Calculated properties

Nd4N2Te3 (space group Pnma, #62)
functional: r2SCAN+rVV10
EFG V_zz (N): -1.37 ×10²¹ V/m²
electric field gradient asymmetry η at the nitrogen nucleus: 0.16
absolute value of eQV_zz/h at the nitrogen nucleus: 0.678 MHz
maximum nitrogen nuclear quadrupole resonance (NQR) frequency: 0.536 MHz